formula	symmetry	theory	result
La4Co2Ag5	P2/m, #10	DFT (r2SCAN)	electron occupation of the 5d subshell per lanthanum atom 2.3; centroid of the occupied La 5d PDOS (EF = 0) -2.01 eV; electron occupation of the 4f subshell per lanthanum atom 0.2; centroid of the occupied La 4f PDOS (EF = 0) -1.74 eV; electron occupation of the 3d subshell per cobalt atom 7.9; centroid of the occupied Co 3d PDOS (EF = 0) -1.83 eV
CsAg2RuBr8	P-1, #2	r²SCAN+rVV10	electron occupation of the 5p subshell per cesium atom 6.0; centroid of the occupied Cs 5p PDOS (EF = 0) -7.21 eV; electron occupation of the 4d subshell per silver atom 9.8; centroid of the occupied Ag 4d PDOS (EF = 0) -2.56 eV; electron occupation of the 4d subshell per ruthenium atom 6.5; centroid of the occupied Ru 4d PDOS (EF = 0) -3.36 eV
K2ZrH6	Ama2, #40	DFT (r2SCAN)	electron occupation of the 3p subshell per potassium atom 6.0; K 3p-band center vs. VBM (occupied states) -12.59 eV; electron occupation of the 4d subshell per zirconium atom 2.9; Zr 4d-band center vs. VBM (occupied states) -1.09 eV; electron occupation of the 1s subshell per hydrogen atom 1.3; H 1s-band center vs. VBM (occupied states) -1.39 eV
Ti3AsTe3	P63/m, #176	r²SCAN+rVV10	electron occupation of the 5s subshell per tellurium atom 1.8; centroid of the occupied Te 5s PDOS (EF = 0) -11.61 eV; electron occupation of the 5p subshell per tellurium atom 4.4; centroid of the occupied Te 5p PDOS (EF = 0) -3.24 eV